Computed values

Crystal  Symmetry  Case  lab value  Functional  Remark  Result
TlPb2Bi  I4/mmm  -  -  r2SCAN+rVV10  -  formation energy 0.0 eV/atom
tetragonal YSiB  I41md  -  -  DFT-r2SCAN  -  volume per atom 15 Å^3/atom
SiO2  P6222  +2% biaxial strain in the (10-10) plane  -  DFT-r2SCAN  doubtful  E_strain 7.240 meV atom⁻¹
α-lead fluoride  -  -  -  the Bethe-Salpeter equation (on r2SCAN's bands)  -  lowest singlet exciton binding energy from the Bethe–Salpeter equation 0.783 eV; energy of the first bright exciton relative to the lowest singlet exciton 0.000 meV; total oscillator strength f_tot of the first bright exciton 0.25 per nm³; first bright exciton's oscillator strength in its most strongly absorbed polarisation 0.8 per nm³; energy of the lowest singlet exciton relative to the lowest triplet 428.6 meV
hexagonal Ir6Ta7B7  P-6  -  -  DFT-PBE  -  theoretical Eg 0.0 eV
trigonal Sn2BaS2  P-3m1  -  -  DFT-r2SCAN  -  theoretical density 4.17 g/cm3; E_hull (compound itself excluded from the hull) 71 meV atom⁻¹; cohesive energy Ec 4.03 eV/atom; total density of states (TDOS) at EF 0.02 per eV per atom
ε-iron monosilicide  -  at p = 1.5 GPa  FeSi (P213) at ambient pressure: thermal conductivity = 10.13 W/(m K) (293 K)  DFT-PBEsol  -  wavenumber of the lowest-lying optical phonon at the Brillouin zone centre (negative if imaginary) 214.1 cm⁻¹; direction-averaged lattice contribution to the thermal conductivity at 300 K 24.42 W/m-K; isotropic average of the lattice thermal conductivity tensor at 300 K in the absence of isotopic disorder 25.00 W/m-K
cubic cesium hexachloroplumbate(IV)  Fm-3m  -  -  DFT-HSE06  -  theoretical Eg 2.4 eV
tetragonal LiNa2PS4  P-42m  -  -  DFT-r2SCAN  -  high-frequency dielectric constant ε∞ (r2SCAN) 2.29
tetragonal Al4CuRu  I422  -  -  DFT-r2SCAN  -  theoretical density 4.979 g/cm3; average nearest-neighbour interatomic distance 2.538 Å; lattice constant a 5.940 Å; lattice constant c 5.152 Å; average distance from the Ru site to its 10 nearest neighbors 2.545 Å
hexagonal RuWTiC  P63mc  -  -  DFT-r2SCAN  -  wavenumber of the lowest-lying optical phonon at the Brillouin zone centre (negative if imaginary) 39.27 cm⁻¹
trigonal Mg2CO3I2  P321  -  -  DFT-r2SCAN  -  total magnetic moment per atom 0.0 μ_B/atom